Calculated properties

CuH [P63mc]
functional: the relaxation of a second structure type (r2SCAN)
change in DFT band gap on transformation to the rock-salt structure: -0.74 eV
ΔV/V0 (original phase → B1): -9.4 %